Calculated properties

Formula & Symmetry & Case & Theory & Result \\
\hline
CsTlCO3 & C2/m, #12 & - & HSE06 & calculated minimum vertical gap between the valence and conduction bands 4.18 eV; calculated band gap in the presence of spin-orbit coupling 4.06 eV; calculated smallest same-k valence-to-conduction gap with SOC 4.09 eV \\
CoPtPdNi5 & P4/mmm & +0.5% uniaxial strain along [110] & PBEsol+DMFT & calculated bandgap energy 0.00 eV \\
RbKPtP2 & Cmcm, #63 & - & r2SCAN+rVV10 & P 3p electron count per atom (filled states) 3.9; occupied P 3p band center relative to the valence band maximum -3.60 eV \\
ZrTi7Co5 & Imm2, #44 & - & r2SCAN & electronic DOS at the Fermi energy 1.04 per eV per atom \\
Na2CdZnP2 & P-6m2, #187 & - & PET-OMat-S (machine-learned potential) & E_f -0.32 eV atom⁻¹ \\
C10H11NO3S & P-1, #2 & - & HSE06 & calculated minimum vertical gap between the valence and conduction bands 3.54 eV; calculated band gap in the presence of spin-orbit coupling 3.46 eV \\
C9H15NO7 & P2_1, #4 & - & r2SCAN+rVV10 shifted to the HSE06 gap & photon energy hν at the 1 per micron onset of direct absorption 4.74 eV; calculated absorption threshold measured from the band-gap energy 0.02 eV; photon energy hν at the 10 per micron onset of direct absorption 5.04 eV; linear absorption coefficient (direct transitions, 589 nm) 0.00 per μm; theoretical maximum power conversion efficiency of a 0.5 μm thick solar cell from direct absorption 0.0 % \\
TiSi2O6 & C2 & - & evGW0@PBEsol & calculated bandgap energy 8.03 eV \\
Li2CdUSe4 & P2/m & - & r2SCAN shifted to the HSE06 gap & n∞ 2.50; electronic part of the relative permittivity (εel) 6.27; n at 589 nm 2.70; long-wavelength birefringence 0.180; birefringence (λ = 589 nm) 0.314; photon energy hν at the 1 per micron onset of direct absorption 2.45 eV \\
W2RuNi & Pmm2, #25 & under uniaxial strain of +2% in the [001] direction & revTPSS & Fermi-surface average of vF 3.398 10⁵ m/s \\
ThNiSn & F-43m & - & HSE06 & calculated minimum vertical gap between the valence and conduction bands 0.62 eV \\
Mg2CoH5 & P4/nmm & - & HSE06 + SOC & σ/τ (undoped, 900 K) 0.0027 ×10¹⁸ per Ω m s \\